Calculated properties

Compound & Space group & System & Theory & Magnetic moment per atom [μ_B/atom] \\
\hline
Co3MoTi4 & P4/mmm & - & DFT (r2SCAN) & 0.26 \\
ReS3Se3V2 & Cm & - & r2SCAN+D3(BJ) & 0.11 \\
CrCs2H6Li & P-3m1 & using the Rb2LiCrH6 cell parameters & WC & 0.30 \\
AgCrO4V & P-1 & - & r2SCAN+U & 0.00 \\